{"compound": "Zr2Ag", "space_group": "Cmcm, no. 63", "method": "r2SCAN", "ε1 at 633 nm": -6.6, "dielectric loss factor ε″ at 633 nm wavelength": 24}